Simulation summary

[r²SCAN with HSE06 band edges] Pd5B2/AlN(0001) metal-semiconductor junction (remark: this method failed its lab check): electron barrier = 2.84 eV, hole barrier = 2.76 eV
[r2SCAN] SrLiSb (Pnma, orthorhombic): lattice thermal conductivity in its best direction at 300 K by the Boltzmann equation in r2SCAN = 3.92 W/(m K)
[r2SCAN] Be4Li2NaKSb2P2 (Cm, monoclinic) (remark: doubtful: the cell and its end members may not have kept one structure): energy of mixing from KNaLi2Be4P4 and KNaLi2Be4Sb4 in the C2/m structure = 33.45 meV/atom
[r²SCAN + spin-orbit coupling] LaBiO4 (C2/c) (remark: The undoped crystal's own electrons and holes change the coefficient by 10 μV/K or more up to 10¹⁸ per cm³ at 900 K, and the second set's often at heavier doping and lower temperature too. Those values hang on the gap, and on giving electrons and holes the same relaxation time. r2SCAN usually makes a gap too narrow. HSE06 gives these bands a gap of 2.49 eV): undoped Seebeck coefficient (best conducting, 900 K) = -756 μV/K, undoped Seebeck coefficient (second, 900 K) = -706 μV/K, undoped Seebeck coefficient (third, 900 K) = -709 μV/K